Computed values

crystal, space group, functional, result
CuIr4La2Sn3, "P-4m2, #115", r2SCAN, mean Bader charge on lanthanum atoms 1.66 e; mean Bader charge on iridium atoms -1.21 e; mean Bader charge on copper atoms 0.06 e; mean Bader charge on tin atoms 0.49 e
Ag2O6TeZr, "R-3, #148", r2SCAN, tellurium electric field gradient (V_zz) -0.41 ×10²¹ V/m²; EFG asymmetry parameter η at the Te site 0.00; oxygen electric field gradient (V_zz) 10.8 ×10²¹ V/m²; EFG asymmetry parameter η at the O site 0.18; abs(C_Q) for O 6.67 MHz; O NQR frequency ν_NQR (highest line) 1.99 MHz
BaCrSn2F8, P-1, r²SCAN+U+rVV10, cell volume per atom 15.3 Å³/atom
Fe2As2TeSe, P-1, PET-OMat-S (machine-learned potential), bulk modulus B_0 129 GPa
In3NbTi4, "I4/mmm, #139", r2SCAN, Ti 3d PDOS at E_F (states/eV/Ti atom) 0.80; Nb 4d PDOS at E_F (states/eV/Nb atom) 0.20; In 5s PDOS at E_F (states/eV/In atom) 0.003; In 5p PDOS at E_F (states/eV/In atom) 0.073
CdO4Zn3, "Pmn21, #31", r2SCAN, B/G ratio 4.14; v_l 5.49 km/s; speed of sound (transverse waves) 2.35 km/s; mean sound velocity v_m 2.65 km/s; T_D 337 K; glass limit of κ_lat 1.0 W m⁻¹ K⁻¹
Lu5Pd2Sb, "I4/mcm, #140", r2SCAN, bulk modulus B_0 78 GPa
GaRu, "C2/m, #12", r2SCAN, mean Bader charge on ruthenium atoms -0.47 e; mean Bader charge on gallium atoms 0.47 e